Simulation summary

KNOF2 (Pnma) | r2SCANh | volume of the conventional unit cell (Z = 4) 311.8 Å³
Ti2FeIn (P4/mmm) | SevenNet-0 (machine-learned potential) | volume of the conventional unit cell (Z = 1) 65.77 Å³
Ag4TiTe4 (I-42m) | PET-OMat-S (machine-learned potential) | volume of the conventional unit cell 541.3 Å³ | number of formula units Z 2
Ga3AlP4 (Pmm2) | CHGNet 0.3.0 (machine-learned potential) | volume of the conventional unit cell 166.6 Å³ | number of formula units Z 1 | volume per atom 20.82 Å³
ScPd4Sb (C2/m) | r2SCAN meta-GGA | volume of the conventional unit cell (Z = 2) 198.5 Å³
HgF (I4/mmm) | r2SCAN+D4 | volume of the conventional unit cell 145.0 Å³ | number of atoms in the cell 8
Sr2NiTiO6 (Fm-3m) | r2SCAN+U | volume of the conventional unit cell (Z = 4) 446.8 Å³
HfZrSSe3 (P1) | rVV10 | volume of the conventional unit cell 151.3 Å³ | number of formula units Z 1 | volume per atom 25.22 Å³